| Crystal | Symmetry | Method | Cell volume [Å³] | Number of atoms in the cell |
|---|---|---|---|---|
| GdBr2I | Cmcm | DFT (PBEsol) | 506.3 | 16 |